First-principles data

tetragonal Ca3InSbO7 [I4mm, no. 107]; HSE06; calculated direct gap E_g^dir 3.98 eV; theoretical density 4.71 g/cm3; decomposition energy ΔE_d (compound minus competing phases) 198 meV per atom
ZrNb3(PO4)6 [R3]; HSE06; calculated direct gap E_g^dir 0.93 eV